At the RPBE level, orthorhombic In₄Se₃ (Pnnm, No. 58) shows a formation energy per atom of -0.41 eV per atom.
At the r²SCAN level, W2MoCr (P4/mmm) shows a formation energy per atom of 0.10 eV per atom.
At the r²SCAN level, CuZr2N3 (P21/m) shows a formation energy per atom of -1.29 eV per atom.
At the SCAN level, orthorhombic ordered Ta₀.₅Nb₀.₅Au₄ (Cmmm, No. 65) (remark: doubtful: it includes the strain energy of another functional's geometry) shows a formation energy per atom of -0.15 eV per atom.
According to r2SCAN+rVV10, C16H20S2Si2 (P21/c) has a formation energy per atom of -0.01 eV per atom.
At the r²SCAN level, orthorhombic LaAgZn₂ (Cmcm, No. 63) shows a formation energy per atom of -0.33 eV per atom.
According to r²SCAN, tetragonal BaYGa₂ (P4/mmm, No. 123) has a formation energy per atom of -0.53 eV per atom.
At the r2SCAN+D3(BJ) level, orthorhombic In₂Te₃ (Imm2, No. 44) shows a formation energy per atom of -0.42 eV per atom. Experimentally, In2Te3 (cubic, F-43m) has a formation enthalpy of -191 kJ/mol.
According to r²SCAN, cubic HfSb (P2₁3, No. 198) has a formation energy per atom of -0.61 eV per atom.
According to GGA-PBEsol, an isolated sheet of GeSbGaTe₄ has a formation energy per atom of -0.10 eV per atom.
According to optB88-vdW, Sn5S4Te (C2/m) (remark: doubtful: it includes the strain energy of another functional's geometry) has a formation energy per atom of -0.53 eV per atom.
According to r2SCAN+rVV10, monoclinic Cs₃Pr₂YSe₆ (C2/m, No. 12) has a formation energy per atom of -2.03 eV per atom.